monoclinic C$_{12}$H$_{23}$NO$_{4}$ [Cc] / r²SCAN+rVV10 / energy above hull (E$_{hull}$): 84 meV atom⁻¹ / cohesive energy: 4.43 eV/atom / crystal density: 1.29 g/cc
LiCr3Cl8 [R-3m] / r²SCAN+U+rVV10 / fractional change in magnetic moment per fractional change in volume: 0.02 / bulk modulus under hydrostatic loading: 21.2 GPa
tetragonal GaTaO$_{4}$ (gallium orthotantalate) [I4$_{1}$md] / r2SCAN meta-GGA / energy above hull (E$_{hull}$): 40 meV atom⁻¹ / cohesive energy: 6.34 eV/atom / crystal density: 8.03 g/cc / heat of formation with spin-orbit effects included: -2.646 eV/atom
orthorhombic Al$_{11}$Hf$_{4}$Si [Pmmm], (114)-oriented surface, outermost layer Al11Hf4Si, subsurface Al11Hf4Si / r2SCAN meta-GGA / shift of the outer Hf atoms toward the vacuum, relative to the slab midplane: -0.09 angstrom / shift of the outer Si atoms toward the vacuum, relative to the slab midplane: 0.12 angstrom
monoclinic Pt$_{3}$RhSn$_{4}$ [P2/m] / r2SCAN meta-GGA / modulus of elasticity in shear: 49.4 GPa / elastic modulus (E): 133 GPa / ν: 0.35 / crystal density: 12.1 g/cc / bulk modulus under hydrostatic loading: 145 GPa / universal anisotropic index: 1.7
Se-As glass (22 at.% As, balance Se) / r2SCAN meta-GGA (remark: a learned potential made the glass) / zero-frequency dielectric constant: 9.578
orthorhombic FeMnP [Pnma] / r²SCAN + spin-orbit coupling / orbital magnetic moment of iron with spins along c: 0.021 Bohr magnetons
triclinic AlBaN$_{7}$O$_{2}$Si$_{5}$ [P1] / r²SCAN shifted to the HSE06 gap / long-wavelength index of refraction: 1.90 / clamped-ion dielectric permittivity ε(∞): 3.60 / refractive index at a wavelength of 589 nm: 1.93 / long-wavelength birefringence: 0.030 / refractive-index anisotropy at 589 nm: 0.031 / V$_{d}$: 45
tetragonal BeHgS$_{2}$ [I$\bar{4}$2d] / r2SCAN meta-GGA / Hg phonon band center: 61 cm-1 / Be phonon band center: 467 cm-1 / S phonon band center: 266 cm-1
monoclinic C$_{6}$H$_{8}$CdClO$_{3}$P [C2/c] / r²SCAN+rVV10 / 44 component of the elastic stiffness tensor in Voigt notation: 10.5 GPa / 55 component of the elastic stiffness tensor in Voigt notation: 10.6 GPa / 66 component of the elastic stiffness tensor in Voigt notation: 8.4 GPa / 15 component of the elastic stiffness tensor in Voigt notation: 6.3 GPa / 25 component of the elastic stiffness tensor in Voigt notation: -2.6 GPa / 35 component of the elastic stiffness tensor in Voigt notation: -5.7 GPa
tetragonal NiPd$_{2}$Zn [P4/mmm], Cd atom occupying a Zn lattice site (Cd$_\text{Zn}$), sublattice concentration 1/8 / rMS-RPBEl / DOS spin polarization near E$_{F}$: -56.72 % / net spin magnetic moment per cell: 6.891 Bohr magnetons / highest spin magnetic moment among all atomic sites: 0.813 Bohr magnetons
trigonal Al$_{2}$Pt$_{3}$ [P$\bar{3}$m1] / r2SCAN meta-GGA / DOS(E$_{F}$): 0.60 per eV per atom
NaGaSnO4 [I-4], on the lattice of NaGaGeO4 / r2SCAN meta-GGA / mean nearest-neighbour distance: 1.900 angstrom / avg. NN distance at the Sn site (4 neighbors): 1.945 angstrom
orthorhombic GaRhS [Pmn2$_{1}$], uniaxial strain ε = +2% along [010] / PBEsol+DMFT / highest long-lived on-site d-electron moment in the paramagnetic (PM) phase: 0.020 Bohr magnetons / largest instantaneous d-shell moment m$_{inst}$: 1.217 Bohr magnetons
R-3m LiPb(10-11) on I4/mmm CaO2(001) / r²SCAN+rVV10 (remark: this method failed a lab check: work of separation) / interface separation energy: 2.73 J/m2
orthorhombic Mg$_{3}$O$_{4}$Zn [Pmmm] / r2SCAN meta-GGA / distance from magnesium to the furthest atom in its first coordination sphere: 2.110 angstrom
orthorhombic CuKS [Pnma] / SCAN+rVV10 (remark: doubtful) / orientationally averaged effective hole mass (harmonic average): 0.976 m_0
soluble anhydrite (anhydrous calcium sulfate) [P6$_{2}$22], T/K = 600 / r2SCAN meta-GGA / frequency at which the normalised accumulated lattice thermal conductivity reaches 50%: 61 cm-1 / frequency at which the normalised accumulated lattice thermal conductivity reaches 90%: 193 cm-1
monoclinic InO$_{4}$Os [P2$_{1}$/c] / r2SCAN meta-GGA / largest atomic magnetic moment: 1.11 Bohr magnetons / net magnetization: 0.00 T / energy by which FM order is favored over the best competing order: -261 meV per magnetic atom
trigonal S$_{2}$SeSr$_{3}$ [P$\bar{3}$m1] / DFT (PBEsol) (remark: without LO-TO splitting) / ω$_{max}$(Γ): 254 cm-1
orthorhombic Bi$_{2}$KNaO$_{12}$Ti$_{4}$ [Amm2], Ge atom occupying a Bi lattice site (Ge$_\text{Bi}$) (site 2 of 2), sublattice concentration 1/4 / r2SCAN meta-GGA / net spin magnetic moment per cell: 0.999 Bohr magnetons / highest spin magnetic moment among all atomic sites: 0.340 Bohr magnetons
Ba4BiAsO [I4mm] / r²SCAN+rVV10 and r²SCAN / longitudinal piezoelectric e constant maximised over direction: 0.31 C/m2 / largest longitudinal piezoelectric charge coefficient: 6.1 pC/N / maximum shear piezoelectric charge constant: 5.7 pC/N / hydrostatic piezoelectric strain coefficient (magnitude): 2.4 pC/N / longitudinal piezoelectric g constant maximised over direction: 42.0 mV m/N / highest thickness coupling coefficient k_t²: 1.0 %
tetragonal Al$_{8}$Mn$_{4}$Zr [I4/mmm] / r2SCAN meta-GGA / net magnetization: 0.58 T / spin polarization of the density of states at the Fermi level: -42 %
ilmenite-type magnesium metagermanate [R$\bar{3}$], vacant O site (Va$_\text{O}$) / HSE06 hybrid DFT / E(2−/−) - E$_{VBM}$: 5.87 eV / E$_{CBM}$ - E(2−/−): 0.06 eV